DFT results

Pd6InTe2 in P-62m / DFT (r2SCAN) / volume per atom 18.0 Å³ per atom
Y3OsO7 in C2221 / DFT (r2SCAN) / average Bader charge of Y 2.26 e / average Bader charge of Os 2.39 e / average Bader charge of O -1.31 e
Sr3Pd2Pt2Ga4 in P-3m1 / DFT (r2SCAN) / ε_2 at 0.5 eV excluding the intraband (Drude) term 65 / ε_2 at 0.75 eV excluding the intraband (Drude) term 18 / ε_2 at 1 eV excluding the intraband (Drude) term 8.4 / ε_2 at 1.25 eV excluding the intraband (Drude) term 11 / ε_2 at 1.5 eV excluding the intraband (Drude) term 15 / ε_2 at 2 eV excluding the intraband (Drude) term 17
ZrNiGa5 in P4/mmm / DFT (r2SCAN) / compression modulus 111 GPa